{"compound": "Ba₃Bi₃K₂", "space_group": "No. 193", "method": "r2SCAN+rVV10", "unit cell volume (16 atoms) [Å³]": 695.4}
{"compound": "Ga₄N₇Y₃", "space_group": "No. 160", "method": "DFT (PBEsol)", "unit cell volume (hexagonal axes, 42 atoms) [Å³]": 589.7, "volume per atom [Å³]": 14.04}
{"compound": "F₃Mn", "space_group": "No. 15", "method": "r2SCAN+U", "cell volume [Å³]": 203.4, "number of atoms in the cell": 16}
{"compound": "YB4", "space_group": "P4/mbm", "method": "r2SCAN meta-GGA", "conventional cell volume (Z = 4) [Å³]": 202.6}
{"compound": "Cu₃In", "space_group": "No. 225", "method": "PBEsol+SOC", "unit cell volume [Å³]": 217.9, "number of formula units Z": 4}
{"compound": "TiVCN", "space_group": "P4mm", "method": "HSEsol+SOC", "cell volume [Å³]": 71.42, "number of atoms in the cell": 8}
{"compound": "MoS₄Ti", "space_group": "No. 187", "method": "PBE+D3(BJ)", "conventional cell volume (Z = 1) [Å³]": 106.4}
{"compound": "YZrNb2Ge2", "space_group": "P4mm", "method": "r2SCAN meta-GGA", "unit-cell volume (Z = 1) [Å³]": 119.5}
{"compound": "CdGa₄O₈Zn", "space_group": "No. 216", "method": "GFN1-xTB (tight binding)", "volume of the unit cell [Å³]": 665.6, "number of atoms in the cell": 56}
{"compound": "AgAu₃S₄Sn₂Te₂", "space_group": "No. 1", "method": "PET-OMAD-S+D3(BJ) (machine-learned potential)", "conventional cell volume [Å³]": 293.5, "number of atoms in the cell": 12, "volume per atom [Å³]": 24.46}
{"compound": "AgBa₂Si", "space_group": "No. 160", "method": "r2SCAN+SOC", "unit cell volume (hexagonal axes, 12 atoms) [Å³]": 496.5}
{"compound": "AlAu₆Ga₂", "space_group": "No. 189", "method": "r2SCAN meta-GGA", "unit-cell volume [Å³]": 157.3, "number of formula units Z": 1, "volume per atom [Å³]": 17.48}